Computed values

[r²SCAN+U] inverse spinel NiMn2O4 [Imma, No. 74]: pressure coefficient of the highest-frequency mode = 4.3 cm-1/GPa, Grüneisen parameter of the highest-frequency mode = 1.25, minimum mode Grüneisen parameter for frequencies at or above 50 cm-1 = -0.14, modulus of volume elasticity = 175 GPa; vs experimental value: NiMn2O4 (Fd-3m): bulk modulus 206 GPa